First-principles data

Calculations on mobile electrons in tetragonal Mg2Zn3SeS4 [I-4m2, #119] with r2SCAN + spin-orbit coupling yield a thermopower S with 1e+18 carriers/cm³ at 900 K of -446 μV/K, a thermopower S with 1e+19 carriers/cm³ at 900 K of -253 μV/K and a thermopower S with 1e+20 carriers/cm³ at 900 K of -94 μV/K.
Calculations on p-type carriers in monoclinic KInP2S7 [C2, #5] with r2SCAN + spin-orbit coupling yield a thermopower S with 1e+18 carriers/cm³ at 900 K of 752 μV/K, a thermopower S with 1e+19 carriers/cm³ at 900 K of 554 μV/K, a thermopower S with 1e+20 carriers/cm³ at 900 K of 355 μV/K and a thermopower S with 1e+21 carriers/cm³ at 900 K of 159 μV/K.
Calculations on p-type carriers in α-quartz BeF2 [P3_121, #152] with HSE06 + spin-orbit coupling (remark: The holes are so heavy that they may hop rather than move in bands, which the calculation assumes) yield a thermopower S with 1e+18 carriers/cm³ at 900 K of 928 μV/K, a thermopower S with 1e+19 carriers/cm³ at 900 K of 730 μV/K, a thermopower S with 1e+20 carriers/cm³ at 900 K of 532 μV/K and a thermopower S with 1e+21 carriers/cm³ at 900 K of 333 μV/K.
Calculations on mobile electrons in hexagonal Ru2B3 [P6_3/mmc, #194] with r2SCAN + spin-orbit coupling (remark: The undoped crystal's own electrons and holes change the coefficient by 10 μV/K or more up to 10²¹ per cm³ at 300 K, up to 10²¹ at 600 K and up to 10²¹ at 900 K, and the second set's often at heavier doping and lower temperature too. Those values, of which some even have their sign reversed, hang on the overlap, and on giving electrons and holes the same relaxation time. r2SCAN can close a real gap) yield a thermopower S with 1e+21 carriers/cm³ at 900 K of 5 μV/K.
Calculations on p-type carriers in double half-Heusler Ti2Ni2InSb with HSE06 + spin-orbit coupling yield a thermopower S with 1e+18 carriers/cm³ at 900 K of -144 μV/K, a thermopower S with 1e+19 carriers/cm³ at 900 K of 14 μV/K, a thermopower S with 1e+20 carriers/cm³ at 900 K of 362 μV/K and a thermopower S with 1e+21 carriers/cm³ at 900 K of 198 μV/K.
With r2SCAN + spin-orbit coupling, we obtain for p-type carriers in rhombohedral Sn3TeS8 [R-3m, #166] (remark: The undoped crystal's own electrons and holes change the coefficient by 10 μV/K or more up to 10¹⁹ per cm³ at 600 K and up to 10¹⁹ at 900 K, and the second set's often at heavier doping and lower temperature too. Those values, of which some even have their sign reversed, hang on the gap, and on giving electrons and holes the same relaxation time. r2SCAN usually makes a gap too narrow. HSE06 gives these bands a gap of 0.96 eV) a thermopower S with 1e+18 carriers/cm³ at 900 K of -84 μV/K, a thermopower S with 1e+19 carriers/cm³ at 900 K of 166 μV/K, a thermopower S with 1e+20 carriers/cm³ at 900 K of 324 μV/K and a thermopower S with 1e+21 carriers/cm³ at 900 K of 132 μV/K.
Calculations on electrons in Mg2ZnN2 [I4/mmm] with r2SCAN + spin-orbit coupling (remark: The undoped crystal's own electrons and holes change the coefficient by 10 μV/K or more up to 10¹⁸ per cm³ at 600 K and up to 10¹⁹ at 900 K, and the second set's often at heavier doping and lower temperature too. Those values hang on the gap, and on giving electrons and holes the same relaxation time. r2SCAN usually makes a gap too narrow. HSE06 gives these bands a gap of 1.33 eV) yield a thermopower S with 1e+18 carriers/cm³ at 900 K of -190 μV/K, a thermopower S with 1e+19 carriers/cm³ at 900 K of -380 μV/K, a thermopower S with 1e+20 carriers/cm³ at 900 K of -268 μV/K and a thermopower S with 1e+21 carriers/cm³ at 900 K of -108 μV/K.
With r2SCAN + spin-orbit coupling, we obtain for p-type carriers in CsCl-type RhAl (remark: The undoped crystal's own electrons and holes change the coefficient by 10 μV/K or more up to 10²¹ per cm³ at 300 K, up to 10²¹ at 600 K and up to 10²¹ at 900 K, and the second set's often at heavier doping and lower temperature too. Those values, of which some even have their sign reversed, hang on the overlap, and on giving electrons and holes the same relaxation time. HSE06 gives these bands no gap) a thermopower S with 1e+18 carriers/cm³ at 900 K of -13 μV/K, a thermopower S with 1e+19 carriers/cm³ at 900 K of -13 μV/K, a thermopower S with 1e+20 carriers/cm³ at 900 K of -13 μV/K and a thermopower S with 1e+21 carriers/cm³ at 900 K of -11 μV/K.
With HSE06 + spin-orbit coupling, we obtain for mobile electrons in orthorhombic CsBePO4 [Pnma, #62] a thermopower S with 1e+18 carriers/cm³ at 900 K of -542 μV/K, a thermopower S with 1e+19 carriers/cm³ at 900 K of -345 μV/K and a thermopower S with 1e+20 carriers/cm³ at 900 K of -163 μV/K.
Calculations on mobile electrons in cubic ZnBe3Se4 [P-43m, #215] with HSE06 + spin-orbit coupling yield a thermopower S with 1e+18 carriers/cm³ at 900 K of -628 μV/K, a thermopower S with 1e+19 carriers/cm³ at 900 K of -431 μV/K, a thermopower S with 1e+20 carriers/cm³ at 900 K of -238 μV/K and a thermopower S with 1e+21 carriers/cm³ at 900 K of -86 μV/K.
Calculations on mobile electrons in monoclinic GaAl2(PO4)3 [C2, #5] with r2SCAN + spin-orbit coupling yield a thermopower S with 1e+18 carriers/cm³ at 900 K of -570 μV/K, a thermopower S with 1e+19 carriers/cm³ at 900 K of -373 μV/K and a thermopower S with 1e+20 carriers/cm³ at 900 K of -184 μV/K.
Calculations on p-type carriers in monoclinic Cd(OH)2 [Cm, #8] with HSE06 + spin-orbit coupling yield a thermopower S with 1e+18 carriers/cm³ at 900 K of 884 μV/K, a thermopower S with 1e+19 carriers/cm³ at 900 K of 685 μV/K, a thermopower S with 1e+20 carriers/cm³ at 900 K of 487 μV/K and a thermopower S with 1e+21 carriers/cm³ at 900 K of 289 μV/K.
Calculations on holes in MgTiN2 [Pnma] with HSE06 + spin-orbit coupling yield a thermopower S with 1e+18 carriers/cm³ at 900 K of 542 μV/K, a thermopower S with 1e+19 carriers/cm³ at 900 K of 345 μV/K and a thermopower S with 1e+20 carriers/cm³ at 900 K of 163 μV/K.
With HSE06 + spin-orbit coupling, we obtain for p-type carriers in monoclinic Th2Re2Si2C [C2/m, #12] a thermopower S with 1e+18 carriers/cm³ at 900 K of -15 μV/K, a thermopower S with 1e+19 carriers/cm³ at 900 K of -14 μV/K, a thermopower S with 1e+20 carriers/cm³ at 900 K of -9 μV/K and a thermopower S with 1e+21 carriers/cm³ at 900 K of 40 μV/K.
Calculations on p-type carriers in tetragonal Sc2Rh5GaB2 [P4/mbm, #127] with r2SCAN + spin-orbit coupling (remark: The undoped crystal's own electrons and holes change the coefficient by 10 μV/K or more up to 10²¹ per cm³ at 300 K, up to 10²¹ at 600 K and up to 10²¹ at 900 K, and the second set's often at heavier doping and lower temperature too. Those values hang on the overlap, and on giving electrons and holes the same relaxation time. r2SCAN can close a real gap. HSE06 gives these bands no gap) yield a thermopower S with 1e+18 carriers/cm³ at 900 K of 37 μV/K, a thermopower S with 1e+19 carriers/cm³ at 900 K of 37 μV/K, a thermopower S with 1e+20 carriers/cm³ at 900 K of 37 μV/K and a thermopower S with 1e+21 carriers/cm³ at 900 K of 35 μV/K.
Calculations on mobile electrons in monoclinic Cu(C4H4N2)(SCN) [P2_1, #4] with r2SCAN + spin-orbit coupling (remark: The undoped crystal's own electrons and holes change the coefficient by 10 μV/K or more up to 10¹⁸ per cm³ at 900 K, and the second set's often at heavier doping and lower temperature too. Those values hang on the gap, and on giving electrons and holes the same relaxation time. r2SCAN usually makes a gap too narrow. HSE06 gives these bands a gap of 2.49 eV; The electrons are so heavy that they may hop rather than move in bands, which the calculation assumes) yield a thermopower S with 1e+19 carriers/cm³ at 900 K of -610 μV/K, a thermopower S with 1e+20 carriers/cm³ at 900 K of -419 μV/K and a thermopower S with 1e+21 carriers/cm³ at 900 K of -217 μV/K.
Calculations on holes in AgSnSeF [P4/nmm] with HSE06 + spin-orbit coupling yield a thermopower S with 1e+18 carriers/cm³ at 900 K of 733 μV/K, a thermopower S with 1e+19 carriers/cm³ at 900 K of 535 μV/K, a thermopower S with 1e+20 carriers/cm³ at 900 K of 337 μV/K and a thermopower S with 1e+21 carriers/cm³ at 900 K of 139 μV/K.
Calculations on p-type carriers in trigonal BiAlTeO6 [P312, #149] with r2SCAN + spin-orbit coupling yield a thermopower S with 1e+18 carriers/cm³ at 900 K of 683 μV/K, a thermopower S with 1e+19 carriers/cm³ at 900 K of 485 μV/K, a thermopower S with 1e+20 carriers/cm³ at 900 K of 295 μV/K and a thermopower S with 1e+21 carriers/cm³ at 900 K of 145 μV/K.
Calculations on p-type carriers in orthorhombic SrNb8O14 [Pbam, #55] with r2SCAN + spin-orbit coupling (remark: The undoped crystal's own electrons and holes change the coefficient by 10 μV/K or more up to 10¹⁸ per cm³ at 300 K, up to 10²⁰ at 600 K and up to 10²¹ at 900 K, and the second set's often at heavier doping and lower temperature too. Those values, of which some even have their sign reversed, hang on the gap, and on giving electrons and holes the same relaxation time. r2SCAN usually makes a gap too narrow. HSE06 gives these bands a gap of 0.92 eV) yield a thermopower S with 1e+18 carriers/cm³ at 900 K of -215 μV/K, a thermopower S with 1e+19 carriers/cm³ at 900 K of -208 μV/K, a thermopower S with 1e+20 carriers/cm³ at 900 K of -96 μV/K and a thermopower S with 1e+21 carriers/cm³ at 900 K of 181 μV/K.
Calculations on electrons in Bi2Mg4O9 [P-3c1] with HSE06 + spin-orbit coupling yield a thermopower S with 1e+18 carriers/cm³ at 900 K of -509 μV/K, a thermopower S with 1e+19 carriers/cm³ at 900 K of -313 μV/K and a thermopower S with 1e+20 carriers/cm³ at 900 K of -138 μV/K.
With HSE06 + spin-orbit coupling, we obtain for mobile electrons in trigonal ZrCu2P2 [P-3m1, #164] a thermopower S with 1e+18 carriers/cm³ at 900 K of -4 μV/K, a thermopower S with 1e+19 carriers/cm³ at 900 K of -4 μV/K, a thermopower S with 1e+20 carriers/cm³ at 900 K of -5 μV/K and a thermopower S with 1e+21 carriers/cm³ at 900 K of -14 μV/K.
Calculations on p-type carriers in triclinic LaNbO3(TeO3) [P-1, #2] with HSE06 + spin-orbit coupling (remark: The holes are so heavy that they may hop rather than move in bands, which the calculation assumes) yield a thermopower S with 1e+18 carriers/cm³ at 900 K of 754 μV/K, a thermopower S with 1e+19 carriers/cm³ at 900 K of 556 μV/K, a thermopower S with 1e+20 carriers/cm³ at 900 K of 357 μV/K and a thermopower S with 1e+21 carriers/cm³ at 900 K of 156 μV/K.
With r2SCAN + spin-orbit coupling, we obtain for holes in YNiSb [F-43m] (remark: The undoped crystal's own electrons and holes change the coefficient by 10 μV/K or more up to 10¹⁹ per cm³ at 600 K and up to 10²⁰ at 900 K, and the second set's often at heavier doping and lower temperature too. Those values hang on the gap, and on giving electrons and holes the same relaxation time. HSE06 gives these bands a gap of 0.39 eV) a thermopower S with 1e+18 carriers/cm³ at 900 K of 28 μV/K, a thermopower S with 1e+19 carriers/cm³ at 900 K of 93 μV/K, a thermopower S with 1e+20 carriers/cm³ at 900 K of 219 μV/K and a thermopower S with 1e+21 carriers/cm³ at 900 K of 97 μV/K.
With HSE06 + spin-orbit coupling, we obtain for p-type carriers in cubic In7GaP8 [F-43m, #216] a thermopower S with 1e+18 carriers/cm³ at 900 K of 680 μV/K, a thermopower S with 1e+19 carriers/cm³ at 900 K of 482 μV/K, a thermopower S with 1e+20 carriers/cm³ at 900 K of 288 μV/K and a thermopower S with 1e+21 carriers/cm³ at 900 K of 114 μV/K.